Computed values

RbLiCrTe$_{3}$ (rubidium lithium chromium telluride) (#11) by r2SCAN+rVV10 → cell volume (12 atoms) 352.8 Å³
Ca$_{4}$Sc$_{2}$Pb$_{2}$CO (#123) by r2SCAN meta-GGA → cell volume (10 atoms) 214.2 Å³, volume per atom 21.42 Å³
WC-type NbN by r2SCAN meta-GGA → cell volume (Z = 1) 21.72 Å³
MgPb intermetallic (#51) by MACE-MPA-0 (machine-learned potential) (remark: doubtful) → cell volume (4 atoms) 105.0 Å³
Pd7SnP2 (Fmmm) by r2SCAN meta-GGA → cell volume 621.2 Å³, number of atoms in the cell 40
LiRh$_{6}$In$_{5}$ intermetallic (#10) by r2SCAN meta-GGA → cell volume 191.5 Å³, number of atoms in the cell 12
Pb3S2Se (P4/mmm) by r2SCAN meta-GGA → cell volume (Z = 2) 331.5 Å³
FePt (Pm-3m) by vdW-DF-cx (remark: not the ground state) → cell volume 27.53 Å³, number of atoms in the cell 2, volume per atom 13.76 Å³